First-principles data

With DFT (r2SCAN), we obtain for Ba2IrPtGe [P4/nmm] an electrons per atom (filled shells, Ge 4s) of 1.6, a band centre from the Fermi level (filled shells, Ge 4s) of -9.07 eV, an electrons per atom (filled shells, Ge 4p) of 3.2 and a band centre from the Fermi level (filled shells, Ge 4p) of -3.45 eV.